Calculated properties

* Ba2RhCu (P63/mmc): r2SCAN+rVV10 average Bader volume per Ba atom 45.3 Å^3, average Bader volume per Rh atom 27.9 Å^3, average Bader volume per Cu atom 19.7 Å^3
* UOICl (R3m): r2SCAN+rVV10 average Bader volume per U atom 18.0 Å^3, average Bader volume per O atom 11.6 Å^3, average Bader volume per I atom 39.7 Å^3, average Bader volume per Cl atom 29.2 Å^3
* stannite Cu2MnSnS4 (I-42m): r2SCAN meta-GGA average Bader volume per Cu atom 13.9 Å^3, average Bader volume per Mn atom 14.0 Å^3, average Bader volume per Sn atom 18.6 Å^3, average Bader volume per S atom 25.5 Å^3
* La2Ni3RuAs4 (P-4m2): r2SCAN meta-GGA average Bader volume per La atom 20.3 Å^3, average Bader volume per Ni atom 13.2 Å^3, average Bader volume per Ru atom 18.3 Å^3, average Bader volume per As atom 18.8 Å^3
* Y4AuSe2S (P2/m): r2SCAN meta-GGA average Bader volume per Y atom 15.8 Å^3, average Bader volume per Au atom 35.8 Å^3, average Bader volume per Se atom 32.1 Å^3, average Bader volume per S atom 28.7 Å^3
* Li<sub>4</sub>MnFe<sub>3</sub>(BO<sub>3</sub>)<sub>4</sub> (P1): r2SCAN+U average Bader volume per Li atom 3.0 Å^3, average Bader volume per Mn atom 10.8 Å^3, average Bader volume per Fe atom 10.6 Å^3, average Bader volume per B atom 1.5 Å^3, average Bader volume per O atom 14.6 Å^3
* Fr<sub>2</sub>MoF<sub>5</sub> (P4/mmm): r2SCAN+U average Bader volume per Fr atom 39.3 Å^3, average Bader volume per Mo atom 12.4 Å^3, average Bader volume per F atom 16.1 Å^3
* Mo2Zn9Al3 (P-3m1): r2SCAN meta-GGA average Bader volume per Mo atom 22.2 Å^3, average Bader volume per Zn atom 15.7 Å^3, average Bader volume per Al atom 11.9 Å^3
* FrNa<sub>2</sub>NbSe<sub>4</sub> (I-42m): r2SCAN+rVV10 average Bader volume per Fr atom 42.6 Å^3, average Bader volume per Na atom 11.4 Å^3, average Bader volume per Nb atom 15.9 Å^3, average Bader volume per Se atom 45.3 Å^3
* K<sub>10</sub>Be<sub>4</sub>O<sub>9</sub> (P-1): r2SCAN meta-GGA average Bader volume per K atom 19.2 Å^3, average Bader volume per Be atom 1.7 Å^3, average Bader volume per O atom 19.2 Å^3
* Sc<sub>3</sub>Se (Cmcm): r2SCAN meta-GGA average Bader volume per Sc atom 19.1 Å^3, average Bader volume per Se atom 27.9 Å^3
* Ba<sub>2</sub>Pt<sub>3</sub>ZnGa<sub>4</sub> (P-4m2): r2SCAN meta-GGA average Bader volume per Ba atom 24.4 Å^3, average Bader volume per Pt atom 26.7 Å^3, average Bader volume per Zn atom 17.5 Å^3, average Bader volume per Ga atom 16.5 Å^3
* Y<sub>2</sub>Ni<sub>2</sub>Zn<sub>3</sub> (C2/m): r2SCAN meta-GGA average Bader volume per Y atom 16.0 Å^3, average Bader volume per Ni atom 17.8 Å^3, average Bader volume per Zn atom 17.4 Å^3
* monoclinic Fr5USe5 (C2/m): r2SCAN+rVV10 average Bader volume per Fr atom 43.2 Å^3, average Bader volume per U atom 20.9 Å^3, average Bader volume per Se atom 41.1 Å^3
* Sr2PtRhO6 (C2/m): r2SCAN meta-GGA average Bader volume per Sr atom 15.2 Å^3, average Bader volume per Pt atom 12.4 Å^3, average Bader volume per Rh atom 10.9 Å^3, average Bader volume per O atom 11.6 Å^3
* Cu<sub>2</sub>Ga<sub>2</sub>Al (Pmmn): r2SCAN meta-GGA average Bader volume per Cu atom 16.0 Å^3, average Bader volume per Ga atom 16.2 Å^3, average Bader volume per Al atom 8.9 Å^3
* Sr(OH)F (Pmn21): r2SCAN meta-GGA average Bader volume per Sr atom 17.7 Å^3, average Bader volume per O atom 20.5 Å^3, average Bader volume per H atom 2.3 Å^3, average Bader volume per F atom 17.7 Å^3
* CeFe2Ge2 (I4/mmm): r2SCAN meta-GGA average Bader volume per Ce atom 20.1 Å^3, average Bader volume per Fe atom 13.9 Å^3, average Bader volume per Ge atom 20.0 Å^3
* Ca2La3Pd4 (P21/c): r2SCAN meta-GGA average Bader volume per Ca atom 16.3 Å^3, average Bader volume per La atom 23.9 Å^3, average Bader volume per Pd atom 33.2 Å^3
* LaCu<sub>6</sub>Al<sub>5</sub> (Fddd): r2SCAN meta-GGA average Bader volume per La atom 21.2 Å^3, average Bader volume per Cu atom 17.2 Å^3, average Bader volume per Al atom 10.7 Å^3
* Mg<sub>4</sub>Pd<sub>3</sub>Zn (P4/mmm): r2SCAN meta-GGA average Bader volume per Mg atom 5.7 Å^3, average Bader volume per Pd atom 26.7 Å^3, average Bader volume per Zn atom 25.7 Å^3
* VNiGe (Pnma): r2SCAN meta-GGA average Bader volume per V atom 10.8 Å^3, average Bader volume per Ni atom 12.7 Å^3, average Bader volume per Ge atom 16.0 Å^3
* Cr<sub>8</sub>Co (I4/mmm): r2SCAN meta-GGA average Bader volume per Cr atom 12.5 Å^3, average Bader volume per Co atom 13.8 Å^3
* Ho<sub>2</sub>RuB<sub>6</sub> (Pbam): r2SCAN meta-GGA average Bader volume per Ho atom 13.1 Å^3, average Bader volume per Ru atom 14.6 Å^3, average Bader volume per B atom 9.0 Å^3
* orthorhombic CsPbCl<sub>3</sub> (Pnma): r2SCAN+rVV10 average Bader volume per Cs atom 39.8 Å^3, average Bader volume per Pb atom 23.5 Å^3, average Bader volume per Cl atom 35.8 Å^3
* KHgSbS<sub>3</sub> (C2/c): r2SCAN+rVV10 average Bader volume per K atom 20.6 Å^3, average Bader volume per Hg atom 23.5 Å^3, average Bader volume per Sb atom 26.3 Å^3, average Bader volume per S atom 29.3 Å^3
* Ti<sub>4</sub>CrCo<sub>10</sub>Ge<sub>5</sub> (R-3m): r2SCAN meta-GGA average Bader volume per Ti atom 9.0 Å^3, average Bader volume per Cr atom 10.0 Å^3, average Bader volume per Co atom 12.3 Å^3, average Bader volume per Ge atom 14.4 Å^3
* RbBe2(BO3)F2 (R-3c): r2SCAN meta-GGA average Bader volume per Rb atom 26.3 Å^3, average Bader volume per Be atom 1.3 Å^3, average Bader volume per B atom 1.7 Å^3, average Bader volume per O atom 15.3 Å^3, average Bader volume per F atom 17.1 Å^3
* Sc<sub>3</sub>Ir<sub>2</sub> (P-3m1): r2SCAN meta-GGA average Bader volume per Sc atom 11.4 Å^3, average Bader volume per Ir atom 31.6 Å^3
* Ti3TaMo8 (Immm): r2SCAN meta-GGA average Bader volume per Ti atom 10.4 Å^3, average Bader volume per Ta atom 16.4 Å^3, average Bader volume per Mo atom 17.8 Å^3
* Li<sub>2</sub>RhSi<sub>2</sub> (R-3m): r2SCAN meta-GGA average Bader volume per Li atom 3.0 Å^3, average Bader volume per Rh atom 21.4 Å^3, average Bader volume per Si atom 17.2 Å^3
* Nb<sub>2</sub>W<sub>3</sub>Mo<sub>2</sub> (R-3m): r2SCAN meta-GGA average Bader volume per Nb atom 14.0 Å^3, average Bader volume per W atom 17.9 Å^3, average Bader volume per Mo atom 16.2 Å^3